Calculated properties

r2SCAN with HSE06 band edges gives the point defect Va<sub>O</sub> in ScVO<sub>2</sub>(SeO<sub>3</sub>)<sub>2</sub> [P2<sub>1</sub>/c] (atomic position 4e: 0.5, 0.57, 0.97) a N<sub>unpaired</sub> (q = +2) of 0.00, a N<sub>unpaired</sub> (q = +1) of 1, a N<sub>unpaired</sub> (q = 0) of 0.00 and a N<sub>unpaired</sub> (q = -1) of 1.
r2SCAN meta-GGA gives the (0001) surface of Zr3Nb2Ge3 [P63/mcm] an E<sub>vac</sub> − E<sub>F</sub> of 3.50 eV.
r2SCAN meta-GGA gives Ca2Ni [Cmcm] a N_3d(E<sub>F</sub>) of Ca in states/(eV·Ca atom) of 0.43 and a N_3d(E<sub>F</sub>) of Ni in states/(eV·Ni atom) of 0.45.
TASK predicts that TaNbWRu [F-43m] has an average Fermi velocity of 4.097 10⁵ m/s.
r2SCAN meta-GGA gives Ti<sub>4</sub>FePt<sub>5</sub> [P4/mmm] a ΔE<sub>f</sub> of -0.82 eV atom⁻¹.
r2SCAN meta-GGA predicts that SrCF [C2/m] has a root-mean-square displacement of strontium atoms along a at 298 K of 0.091 Å, an rms vibrational amplitude of Sr in the b direction at 298 K of 0.095 Å, a Sr c-axis RMS displacement at 298 K of 0.099 Å, a root-mean-square displacement of carbon atoms along a at 298 K of 0.116 Å, an rms vibrational amplitude of C in the b direction at 298 K of 0.126 Å and a C c-axis RMS displacement at 298 K of 0.109 Å.
r2SCAN meta-GGA predicts that MnCoP [Pnma] has a degree of spin polarisation at the Fermi energy of -48 %.
r2SCAN+rVV10 gives ordered Rb<sub>0.5</sub>Li<sub>0.5</sub>NH<sub>2</sub> [Pnma] a N–H nearest-neighbor distance of 1.02 Å, a Li–N nearest-neighbor distance of 2.04 Å and a Rb–N nearest-neighbor distance of 2.92 Å.
r2SCAN meta-GGA gives La<sub>3</sub>PdSi<sub>3</sub> [Imm2] a saturation magnetisation μ_0M_s of 0.044 T and a degree of spin polarisation at the Fermi energy of 20 %.
r2SCAN meta-GGA gives Pb<sub>5</sub>Bi<sub>17</sub>O<sub>23</sub>(PO<sub>4</sub>)<sub>5</sub> [Cm] an average Bader volume of Pb of 21.4 Å³, an average Bader volume of Bi of 20.7 Å³, an average Bader volume of P of 2.9 Å³ and an average Bader volume of O of 14.5 Å³.
r2SCAN meta-GGA gives Sc2AlGe2 [P4/mbm] a principal component of the electric field gradient at the scandium site of 1.60 ×10²¹ V/m², a Sc-site field-gradient asymmetry parameter of 0.42, a Sc quadrupolar coupling constant C<sub>Q</sub> (absolute value) of 8.52 MHz, a frequency of the uppermost Sc NQR line of 1.79 MHz, a principal component of the electric field gradient at the aluminum site of -0.68 ×10²¹ V/m² and an Al-site field-gradient asymmetry parameter of 0.00.
r2SCAN meta-GGA gives Ti<sub>2</sub>FeNiSb<sub>2</sub> [R3m] (remark: signs depend on the cell's orientation) a r<sub>33</sub>^el of 1.94 pm/V, a r<sub>13</sub>^el of 0.50 pm/V, a r<sub>22</sub>^el of 0.41 pm/V and a r<sub>51</sub>^el of 0.51 pm/V.